Compound	Symmetry	Case	Theory	Remark	Result
Ag2As3	C2/m	positive charge carriers (holes)	r2SCAN+SOC	The undoped crystal's own electrons and holes change the coefficient by 10 μV/K or more up to 10¹⁹ per cm³ at 600 K and up to 10²⁰ at 900 K, and the second set's often at heavier doping and lower temperature too. Those values, of which some even have their sign reversed, hang on the gap, and on giving electrons and holes the same relaxation time. r2SCAN usually makes a gap too narrow. HSE06 gives these bands a gap of 0.75 eV	Seebeck coefficient at 600 K (doping 1e+18 per cm³) -75 μV/K; Seebeck coefficient at 600 K (doping 1e+19 per cm³) 390 μV/K; Seebeck coefficient at 600 K (doping 1e+20 per cm³) 284 μV/K; Seebeck coefficient at 600 K (doping 1e+21 per cm³) 102 μV/K
BaCaPBr	R-3m	-	r²SCAN	-	density 3.507 g/cm³; mean distance to the nearest neighbour 3.052 Å; lattice constant a 4.875 Å; mean distance from the P site to its 4 nearest neighbours 2.926 Å
La2Al2Ge2C	C2/m	-	r²SCAN	-	resistivity times mean free path along worst axis 138 ×10⁻¹⁶ Ω m²
Rb2Pd3S4	Fddd	-	r²SCAN	-	vibrational free energy (50 K) 31 meV/atom; vibrational free energy (100 K) 26 meV/atom; vibrational free energy (200 K) 4 meV/atom; vibrational free energy (298 K) -29 meV/atom; vibrational free energy (600 K) -171 meV/atom; vibrational free energy (1000 K) -419 meV/atom
Mg5Ag4	I4/mmm	-	r²SCAN	-	plasma frequency 7.07 eV; rms Fermi velocity 11.5 ×10⁵ m/s; resistivity times mean free path 11.7 ×10⁻¹⁶ Ω m²; lowest plasma frequency 6.96 eV; highest plasma frequency 7.30 eV; resistivity times mean free path along best axis 11.4 ×10⁻¹⁶ Ω m²
Cs2Te5	Cmcm	holes	HSE06+SOC	-	highest power factor over relaxation time (300 K) 8.1 ×10¹⁰ W/(m K² s); highest power factor over relaxation time (600 K) 17 ×10¹⁰ W/(m K² s); highest power factor over relaxation time (900 K) 24 ×10¹⁰ W/(m K² s)
SrGe(BO3)2	R-3	-	r²SCAN	-	energy above hull 14 meV/atom; cohesive energy 6.10 eV/atom; density 4.26 g/cm³
BaSn7S8	R3	(02-21) slab	r2SCAN+rVV10	perhaps lowered by a distortion	surface energy 0.43 J/m²
PbDyCuSe3	Pnma	-	r²SCAN	-	electrons per atom (filled shells, Pb 6s) 2.0; band centre from the valence band top (filled shells, Pb 6s) -7.81 eV; electrons per atom (filled shells, Pb 6p) 1.5; electrons per atom (filled shells, Dy 5d) 1.9; electrons per atom (filled shells, Cu 3d) 9.7; band centre from the valence band top (filled shells, Cu 3d) -1.90 eV
B6C	R-3m	-	r²SCAN	-	lowest optical phonon at the zone centre (negative if imaginary) 435.1 cm⁻¹
CaCo2H6	P6/mmm	-	the RPA on formation and cohesion (on r2SCAN's orbitals)	-	cohesive energy by the RPA 2.79 eV per atom
Sr4Hf3SnO12	P-1	F(O), Wyckoff position 2i (0.29, 0.78, 0.03), at the chemical potential limit that most favours the defect	r2SCAN with HSE06 band edges	further charges may be stable	formation energy with Fermi level at valence band top (charge +1) -2.54 eV
wurtzite-stannite Cu2MgSiSe4 (110)/hexagonal ZnO (10-10) junction	-	-	r2SCAN+rVV10	-	work of separation 0.733 J/m²; shortest distance across 1.86 Å; interface dipole 0.0414 eV
Sr2BiF	Cmce	-	r2SCAN+rVV10	-	formation energy -2.23 eV per atom
SbOBr	P4/nmm	-	rev-vdW-DF2	-	density 6.014 g/cm³; mean distance to the nearest neighbour 2.553 Å; lattice constant a 3.825 Å; lattice constant c 8.214 Å; mean distance from the Sb site to its 4 nearest neighbours 2.269 Å
Nb2V3P2	C2/m	-	r²SCAN	-	elastic constant (C44) 134 GPa; elastic constant (C55) 107 GPa; elastic constant (C66) 137 GPa; elastic constant (C15) 9.3 GPa; elastic constant (C25) 13.4 GPa; elastic constant (C35) -4.3 GPa
C2H8Ag2ClN5O3S2	P-1	-	HSE06	-	calculated least direct gap 3.73 eV; calculated band gap with spin-orbit coupling 3.71 eV
Li8Bi2PdO10	C2/m	-	r2SCAN shifted to the HSE06 gap	-	refractive index at long wavelengths 2.09; electronic permittivity 4.37; refractive index at 589 nm 2.19; birefringence at long wavelengths 0.221; birefringence at 589 nm 0.273; onset of direct absorption at 1 per μm 3.06 eV
K2LiAgTe2	Ibam	-	r2SCAN+rVV10 shifted to the HSE06 gap	-	refractive index at 589 nm (along a) 2.50; refractive index at 589 nm (along b) 2.46; refractive index at 589 nm (along c) 2.52
crystalline Ni3Ir on top of a-ZrO2	-	-	r2SCAN with HSE06 band edges	a learned potential made the glass; doubtful	hole barrier 3.168 eV
YAu6Sn	C2/m	Sn-119 Mossbauer data	r²SCAN	-	isomer shift against CaSnO3 or SnO2 (Sn) 2.26 mm/s; quadrupole splitting (Sn) 0.50 mm/s; field gradient Vzz (Sn) 5.30 ×10²¹ V/m²; field gradient's asymmetry (Sn) 0.98
LaIn2Sb	P4/mmm	-	r2SCAN+rVV10	-	states at the Fermi level 0.51 per eV per atom
ZnBeTe2	Pmn21	N(Te), 2a site (0, 0.43, 0.86), most favorable growth conditions for the defect	r2SCAN+rVV10 with HSE06 band edges	-	formation energy with Fermi level in mid gap 2.14 eV
ordered Cd0.5Zn0.5Se	P3m1	-	r2SCAN+rVV10	-	vibrational free energy (50 K) 24 meV/atom; vibrational free energy (100 K) 18 meV/atom; vibrational free energy (200 K) -7 meV/atom; vibrational free energy (298 K) -43 meV/atom; vibrational free energy (600 K) -197 meV/atom; vibrational free energy (1000 K) -461 meV/atom